DFT results

Calculations on Eu1 Ir1 Si3(001) (I4mm, no. 107) (Ir termination above 2 Si) with r²SCAN yield a work function of 4.71 eV.